Calculations on a (1 0 0) slab of La3In4Ge [I4/mcm, tetragonal] (terminated by La over 2 In) with r²SCAN yield an azimuthally averaged tensile surface stress of 1.5 N/m.
Calculations on the (10-11) surface of hcp Gd [P63/mmc] (ending in Gd over Gd) with r²SCAN yield an azimuthally averaged tensile surface stress of 0.9 N/m.
With r²SCAN, we obtain for a (0 0 1) slab of MgTiN2 [I41/amd, tetragonal] (terminated by N over MgTi) an azimuthally averaged tensile surface stress of 3.8 N/m.
With r2SCAN+rVV10, we obtain for a (0 0 1) slab of BaAuSbTe3 [P21/m, monoclinic] (terminated by Te over Sb, Te and Ba) an azimuthally averaged tensile surface stress of 0.8 N/m.
Calculations on a (1 1 0) slab of Co2C (dicobalt carbide) [Pnnm, orthorhombic] (terminated by Co over Co and 2 C) with r²SCAN yield an azimuthally averaged tensile surface stress of 2.5 N/m.
With r²SCAN, we obtain for the (110) surface of TiNb4In [Cmmm] (ending in half a plane of In over Nb) an azimuthally averaged tensile surface stress of 2.0 N/m.
Calculations on a (1 1 0) slab of Rb4Zr6CCl18 [C2/m, monoclinic] (terminated by Rb over Cl and Cl) with r2SCAN+rVV10 yield an azimuthally averaged tensile surface stress of 0.1 N/m.
Calculations on a (1 1 0) slab of AgPb4O4Cl [P4/n, tetragonal] (terminated by Pb over O) with r2SCAN+rVV10 yield an azimuthally averaged tensile surface stress of -0.1 N/m.
With r²SCAN, we obtain for the (110) surface of La4MgCo [F-43m] (ending in 2 La (out of 5 La) over Co, 3 La (out of 5 La) and Mg) an azimuthally averaged tensile surface stress of 0.3 N/m.
Calculations on a (1 3 0) slab of LaCo4B4 [P42/n, tetragonal] (terminated by B over CoB) with r²SCAN yield an azimuthally averaged tensile surface stress of 1.2 N/m.
With r²SCAN, we obtain for a (1 0 1) slab of BaNi2Ge2 [I4/mmm, tetragonal] (terminated by a half-occupied layer of Ba over Ni) an azimuthally averaged tensile surface stress of 0.6 N/m.
With r2SCAN+U, we obtain for a (0 0 1) slab of Rb2CrF5 [Pnma, orthorhombic] (terminated by Rb over F) an azimuthally averaged tensile surface stress of 0.1 N/m.
With r²SCAN, we obtain for a (0 1 0) slab of Sc2CrB6 [Pbam, orthorhombic] (terminated by a half-occupied layer of B over a half-occupied layer of B and B) an azimuthally averaged tensile surface stress of 0.9 N/m.
With r²SCAN, we obtain for the (310) surface of Mn2Ga5 [P4/mbm] (ending in Ga over Mn) an azimuthally averaged tensile surface stress of 1.0 N/m.
Calculations on a (2 0 1) slab of NdHO (neodymium oxyhydride) [P4/nmm, tetragonal] (terminated by H3O3 over HO) with r²SCAN (remark: 4f levels left out) yield an azimuthally averaged tensile surface stress of 1.2 N/m.
With r²SCAN, we obtain for a (10-10) slab of Ti3O [P-31c, trigonal] (terminated by Ti4O over Ti4O2) an azimuthally averaged tensile surface stress of 2.2 N/m.
With r²SCAN, we obtain for the (001) surface of Pd5GaAs [P4/mmm] (ending in half a plane of As over 2 Pd) an azimuthally averaged tensile surface stress of 0.7 N/m.
Calculations on the (103) surface of Ho2SbO2 [I4/mmm] (ending in O over Ho2Sb) with r²SCAN yield an azimuthally averaged tensile surface stress of 2.1 N/m.
With r²SCAN, we obtain for a (0 1 0) slab of SrNi2P4 [Fddd, orthorhombic] (terminated by 2 P over SrNi2) an azimuthally averaged tensile surface stress of 0.6 N/m.
With r²SCAN, we obtain for a (1 0 0) slab of BaAg2GeS4 [I-42m, tetragonal] (terminated by 2 S over BaAg2Ge) an azimuthally averaged tensile surface stress of 1.3 N/m.
Calculations on a (1 0 0) slab of SrIr4B4 [P42/n, tetragonal] (terminated by a half-occupied layer of Sr over Ir) with r²SCAN yield an azimuthally averaged tensile surface stress of 0.1 N/m.
Calculations on a (0 1 0) slab of enargite-type copper selenophosphate (terminated by Cu2Se2 over PSe) with r²SCAN yield an azimuthally averaged tensile surface stress of 0.1 N/m.
Calculations on the (0001) surface of EuAgP [P63/mmc] (ending in half a plane of Eu over AgP) with r²SCAN yield an azimuthally averaged tensile surface stress of 0.3 N/m.
Calculations on a (0 1 0) slab of Y2MnCrO6 [P21/c, monoclinic] (terminated by 2 O over Y, pattern: 2 of 2 that end so) with r2SCAN+U yield an azimuthally averaged tensile surface stress of -0.1 N/m.